We ran r2SCAN on Si(001)/CoSi(001) heterointerface with As atoms occupying Si sites (1.35×10¹⁴/cm²) (remark: a nearly equal site gives another shift; an idealized interface; this method failed its lab check) and found that its change in the conduction-band Schottky barrier with dopant segregation (doped − undoped) is -0.17 eV.
We ran r2SCAN on WSi2(110)/Si(111) interface with interstitial O (1.95×10¹⁴/cm²) (remark: another sort of site lies lower; an idealized interface; this method failed its lab check) and found that its change in the conduction-band Schottky barrier with dopant segregation (doped − undoped) is -0.23 eV.
We ran HSE06 on NiSi2(001) film on Si(001) substrate, La on the Ni site at the interface (1.69×10¹⁴/cm²) (remark: another sort of site lies lower; the Fermi level reaches a band edge; a lone dopant may differ; an idealized interface; the same calculation in r2SCAN failed its lab check) and found that its change in the conduction-band Schottky barrier with dopant segregation (doped − undoped) is -0.36 eV.
We ran HSE06 on NiGe(101)/Ge(111) junction with La replacing Ni at the interface (1.79×10¹⁴/cm²) (remark: another sort of site lies lower; a coarse k-mesh; a lone dopant may differ; an idealized interface; the same calculation in r2SCAN failed its lab check) and found that its change in the conduction-band Schottky barrier with dopant segregation (doped − undoped) is 0.05 eV.
We ran r2SCAN on In in place of Si at the interface of Ti5Si3(10-11) on Si(001) (1.69×10¹⁴ per cm²) (remark: another sort of site lies lower; an idealized interface; this method failed its lab check) and found that its change in the conduction-band Schottky barrier with dopant segregation (doped − undoped) is 0.34 eV.
When TiSi(010)/Si(110) interface with interstitial O (1.59×10¹⁴/cm²) is calculated with r2SCAN (remark: a nearly equal site gives another shift; an idealized interface; this method failed its lab check), the change in the conduction-band Schottky barrier with dopant segregation (doped − undoped) is 0.06 eV.